Simulation summary

- Pd₁₀ZnIn [C2/m, #12]: HISS conventional cell volume (24 atoms) 363.5 Å³, volume per atom 15.15 Å³
- Zr₃TiPd₁₂ [P3̄m1, #164]: EAM (force field) volume of the unit cell 268.5 Å³, number of formula units Z 1
- Zr₈Fe₂InGa₅ [I4/mmm, #139]: PBEsol unit cell volume 572.8 Å³, number of atoms in the cell 32
- Na₂BiAsSnS₆ [P3, #143]: r2SCAN volume of the unit cell (11 atoms) 263.2 Å³
- Zr₃Si₂Ge [C2/c, #15]: PBEsol volume of the conventional unit cell 422.4 Å³, number of atoms in the cell 24
- GaAlS3 [Cmc21]: PET-OMat-S+D3(BJ) (machine-learned potential) cell volume 386.7 Å³, number of atoms in the cell 20
- Sc₄FeZn [C2/c, #15]: r2SCAN volume of the unit cell (24 atoms) 493.2 Å³, volume per atom 20.55 Å³
- PdNi3Si4 [Pm]: PBE unit-cell volume 103.7 Å³, number of atoms in the cell 8
- La₃ScO₆ [Pm, #6]: r2SCAN unit cell volume (Z = 1) 156.9 Å³, volume per atom 15.69 Å³
- Zn₃BN₃ [P6₃/mmc, #194]: r2SCAN unit-cell volume 162.7 Å³, number of atoms in the cell 14
- KNbS₃ [R3m, #160]: PBE cell volume (hexagonal axes, Z = 3) 363.1 Å³, volume per atom 24.20 Å³
- MgHg₇SSe₇ [P3m1, #156]: PBEsol (remark: doubtful: two programs disagree under PBEsol) unit cell volume 449.2 Å³, number of formula units Z 1
- BeCd3S2Se2 [R3m]: PET-MAD-S 1.6 (machine-learned potential) unit-cell volume (hexagonal axes) 578.0 Å³, number of atoms in the cell 24
- Pb₂SnTiO₆ [P4mm, #99]: SevenNet-l3i5 (machine-learned potential) unit cell volume 138.0 Å³, number of atoms in the cell 10
- cobaltic oxide [Ia3̄, #206]: PBEsol unit cell volume (80 atoms) 688.1 Å³
- α-magnesium chloride: PBEsol+D3(BJ) cell volume (hexagonal axes, 9 atoms) 189.2 Å³
- Ba₃Al₅ [P6₃/mmc, #194]: r2SCAN conventional cell volume (16 atoms) 469.4 Å³, volume per atom 29.34 Å³
- Ca₁₂CrV₇O₃₂ [P1, #1]: r2SCAN unit cell volume (Z = 1) 655.2 Å³
- CsTlTi₄V₆O₂₄ [R3̄, #148]: r2SCAN+U conventional cell volume (hexagonal axes) 1644 Å³, number of atoms in the cell 108, volume per atom 15.22 Å³
- Cu₂RuBr₆ [R3̄, #148]: LDA (remark: doubtful) volume of the unit cell (hexagonal axes, 27 atoms) 583.7 Å³
- PdAu [I4₁/amd, #141]: r2SCAN cell volume 129.4 Å³, number of atoms in the cell 8
- CuAu-ordered GaAlAs2 [P-4m2]: GFN1-xTB (tight binding) volume of the conventional unit cell 91.20 Å³, number of atoms in the cell 4
- V₈Re [I4/mmm, #139]: HSE12s unit cell volume 235.4 Å³, number of atoms in the cell 18, volume per atom 13.08 Å³
- chromium(II,III) fluoride [C2/c, #15]: r2SCAN unit cell volume (28 atoms) 333.8 Å³
- Ni₂MnGa [I4/mmm, #139]: SevenNet-l3i5 (machine-learned potential) volume of the conventional unit cell 97.20 Å³, number of atoms in the cell 8, volume per atom 12.15 Å³
- Cu₄AgAl₅ [P4/mmm, #123]: HSE06 cell volume (Z = 1) 140.5 Å³
- Ti₅Nb₂ [C2/c, #15]: r2SCAN cell volume V (28 atoms) 491.1 Å³
- lanthanum [I4/mmm, #139]: r2SCAN+SOC unit-cell volume (2 atoms) 74.19 Å³, volume per atom 37.10 Å³
- Mn2NI [R-3m]: r2SCAN unit cell volume (hexagonal axes) 201.7 Å³, number of atoms in the cell 12
- BiSbTe3 [R3m]: PBE+D3(BJ) volume of the unit cell (hexagonal axes) 484.8 Å³, number of atoms in the cell 15
- Mg₂Ag₃In [P3̄m1, #164]: PBEsol unit cell volume 108.5 Å³, number of atoms in the cell 6
- GeTi2SnO6 [Fm-3m]: PBEsol cell volume V 462.8 Å³, number of formula units Z 4